Simulation summary

At the r²SCAN with the coupling to phonons level, tetragonal niobium diboride (NbB2) (I41/amd, No. 141) (spin-orbit: if heavy) shows a Sommerfeld coefficient γ (r2SCAN, SOC-corrected where applicable) of 3.91 mJ/(mol K²). Measurements on NbB2 (P6/mmm) find a Sommerfeld coefficient of 2.331 mJ/(mol K²).

At the r²SCAN with the coupling to phonons level, hcp Ru (P63/mmc) shows a Sommerfeld coefficient γ (r2SCAN, SOC-corrected where applicable) of 2.67 mJ/(mol K²). Experimentally, it has a Sommerfeld coefficient of 2.8 mJ/(mol K²) (A3).

According to r²SCAN with the coupling to phonons, tetragonal indium metal (In) (I4/mmm, No. 139) has a Sommerfeld coefficient γ (r2SCAN, SOC-corrected where applicable) of 1.99 mJ/(mol K²). As measured, it has a Sommerfeld coefficient of 1.6 mJ/(mol K²) (tetragonal).

At the Eliashberg theory (on r²SCAN's linear response, with PBEsol's spin-orbit correction) level, fcc iridium shows a Sommerfeld coefficient γ (r2SCAN, SOC-corrected where applicable) of 2.93 mJ/(mol K²), a T_c (anisotropic Eliashberg, r2SCAN, any SOC correction included) of 0.7 K, an electron-phonon coupling strength from r²SCAN with any correction for spin-orbit interaction of 0.43, a T_c from the isotropic Eliashberg equations using r2SCAN with any SOC correction applied of 0.6 K, a clean-limit London penetration depth (r2SCAN, with any spin-orbit correction) of 23 nm and a ξ_clean (r²SCAN, incl. spin-orbit coupling correction, if any) of 1302 nm. In the lab, it shows a Sommerfeld coefficient of 3.18 mJ/(mol K²).

At the r²SCAN with the coupling to phonons level, rock-salt LaSe (Fm-3m) shows a Sommerfeld coefficient γ (r2SCAN, SOC-corrected where applicable) of 4.73 mJ/(mol K²). Experiment gives it a Sommerfeld coefficient of 4.4 mJ/(mol K²) (NaCl type, separated from specific heat at medium temperatures).

At the r²SCAN with the coupling to phonons level, Pd4Si (Cmmm) shows a Sommerfeld coefficient γ (r2SCAN, SOC-corrected where applicable) of 4.92 mJ/(mol K²). When Pd4Si (amorphous) is measured, the Sommerfeld coefficient is 1.55 ×10⁻⁴ k_B/K per atom (specific heat).

At the Eliashberg theory (on r²SCAN's linear response, with PBEsol's spin-orbit correction) level, SrAuSi3 (I4mm) shows a Sommerfeld coefficient γ (r2SCAN, SOC-corrected where applicable) of 4.27 mJ/(mol K²), a T_c (anisotropic Eliashberg, r2SCAN, any SOC correction included) of 1.3 K, an electron-phonon coupling constant λ of 0.49, an isotropic Eliashberg T_c of 1.2 K, a clean-limit London penetration depth (r2SCAN, with any spin-orbit correction) of 49 nm and a ξ_clean (r²SCAN, incl. spin-orbit coupling correction, if any) of 659 nm. As measured, it has a Sommerfeld coefficient of 6 mJ/(mol K²) (BaNiSn3 type, polycrystal, specific heat) and a superconducting temperature of 1.6 K (BaNiSn3 type, polycrystal, zero field; sample made under high pressure, electrical resistivity).

According to r²SCAN with the coupling to phonons, hexagonal niobium disilicide has a Sommerfeld coefficient γ (r2SCAN, SOC-corrected where applicable) of 3.15 mJ/(mol K²). As measured, it has a Sommerfeld coefficient of 3.45 mJ/(mol K²) (low-temperature specific heat).